Simulation summary

r²SCAN with HSE06's shift predicts that amorphous 74.2SiO₂-7.9Al₂O₃-13.5TiO₂-4.5B₂O₃ (mol%) (remark: a learned potential made the glass) has a calculated optical band gap (Tauc) of 4.681 eV and an index of refraction at 633 nm of 1.589.
r²SCAN with HSE06's shift predicts that amorphous 71.8HfO₂-14.7La₂O₃-13.5Al₂O₃ (mol%) (remark: a learned potential made the glass) has a calculated optical band gap (Tauc) of 5.452 eV and an index of refraction at 633 nm of 2.010.
r²SCAN with HSE06's shift gives a-Si₀.₆₉Al₀.₁₃Mg₀.₁B₀.₀₈O₁.₆₁₃N₀.₁₂₁ (remark: a learned potential made the glass) a calculated optical band gap (Tauc) of 6.534 eV and an index of refraction at 633 nm of 1.541.
r²SCAN with HSE06's shift gives a-Si₀.₇₆Y₀.₂₄O₀.₄₃₃N₀.₉₆₄ (remark: a learned potential made the glass) a calculated optical band gap (Tauc) of 4.345 eV and an index of refraction at 633 nm of 1.997.
r²SCAN with HSE06's shift gives amorphous Ge31As12Te47Se10 (remark: a learned potential made the glass; this method failed a lab check: Tauc gap, between like materials) a calculated optical band gap (Tauc) of 0.643 eV.
r²SCAN with HSE06's shift predicts that a-As₁₅Ge₁₄Se₆₆Te₅ (remark: a learned potential made the glass; this method failed a lab check: Tauc gap, between like materials) has a calculated optical band gap (Tauc) of 1.648 eV.
r²SCAN with HSE06's shift predicts that amorphous Nb60Ti19Hf13Zr8 oxide (remark: a learned potential made the glass) has a calculated optical band gap (Tauc) of 4.223 eV and an index of refraction at 633 nm of 2.226.
r²SCAN with HSE06's shift predicts that a-As₄₂Sb₁₇Se₂₉Te₁₂ (remark: a learned potential made the glass; this method failed a lab check: Tauc gap, between like materials) has a calculated optical band gap (Tauc) of 1.025 eV.
r²SCAN with HSE06's shift gives amorphous 41.9HfO₂-19.8Al₂O₃-38.3SiO₂ (mol%) (remark: a learned potential made the glass) a calculated optical band gap (Tauc) of 5.976 eV and an index of refraction at 633 nm of 1.775.
r²SCAN with HSE06's shift predicts that amorphous Nb11Te89 oxide (remark: a learned potential made the glass) has a calculated optical band gap (Tauc) of 3.599 eV and an index of refraction at 633 nm of 2.195.
r²SCAN with HSE06's shift gives a-Sb₄₅As₁₀Se₄₅ (remark: a learned potential made the glass; this method failed a lab check: Tauc gap, between like materials) a calculated optical band gap (Tauc) of 0.915 eV.
r²SCAN with HSE06's shift gives amorphous 74SiO₂-26MgO (mol%) (remark: a learned potential made the glass) a calculated optical band gap (Tauc) of 6.373 eV and an index of refraction at 633 nm of 1.525.